Calculated properties

* TaPd2Cu(110) surface [P4/mmm, tetragonal], t_film = 8.0 Å: rMS-RPBEl (remark: doubtful: it includes the strain energy of another functional's geometry) E_surf 2.0 J/m²
* Rb16PdGe7Cl46 [I4/mmm], (100) surface: r2SCAN+rVV10 E_surf 0.6 J/m²
* PtS (platinum monosulfide) [P42/m, tetragonal], (121)-oriented surface: DFT-r2SCAN E_surf 1.1 J/m²
* CaZnOS (calcium zinc oxysulfide) [P63mc, hexagonal], (10-10)-oriented surface, outermost layer half a layer of Zn2O2, subsurface CaS: DFT-r2SCAN E_surf 0.7 J/m²
* Tl2ReCl6 [Fm-3m], (111) surface, 22.5 Å film: PET-OMat-S (machine-learned potential) (remark: not the ground state) E_surf 0.0 J/m²
* Cs3AgF4(100) surface [Immm, orthorhombic], t_film = 4.0 Å: WC (remark: doubtful: it includes the strain energy of another functional's geometry) E_surf 0.2 J/m²
* Zn3GaO3N [P3m1], (01-11) surface: DFT-r2SCAN E_surf 1.7 J/m²
* SrPtIn(101) surface [Pnma, orthorhombic], outermost layer SrPt, subsurface Sr: DFT-r2SCAN E_surf 0.7 J/m²
* Sc4Se3S(201) surface [Cmmm, orthorhombic], outermost layer Sc, subsurface Sc2Se3S: DFT-r2SCAN E_surf 0.5 J/m²
* ScTi(10-12) surface [P-6m2, hexagonal]: DFT-r2SCAN E_surf 1.5 J/m²
* Co3PtGa5(0001) surface [R3m, rhombohedral]: DFT-r2SCAN E_surf 1.3 J/m²
* Fe7GaAl4(0001) surface [P-3m1, trigonal]: DFT-r2SCAN E_surf 1.7 J/m²
* CoNiCu3 [R3m], (11-20) surface, 6.2 Å film: r2SCAN+rVV10 (remark: doubtful: it includes the strain energy of another functional's geometry) E_surf 2.4 J/m²
* MoFe4 [I4/mmm], (001) surface, 14.5 Å film: WC (remark: doubtful: it includes the strain energy of another functional's geometry) E_surf 3.2 J/m²
* Pb2SeTe [R3m], (11-20) surface, 8.7 Å film: PET-OMAD-S (machine-learned potential) E_surf 0.3 J/m²
* AlB2-type holmium diboride(0001) surface, outermost layer half a layer of Ho, subsurface 2 B: DFT-r2SCAN E_surf 2.9 J/m²